Simulation summary

Fe2 Mg1 O9 P2 (Pnma) by r2SCAN+U => net magnetic moment 0.00 μB per formula unit
Cu8 Fe1 (I4/mmm) by DFT (PBEsol) (remark: other calculations of this phase find no net moment) => magnetic moment 2.75 μB per formula unit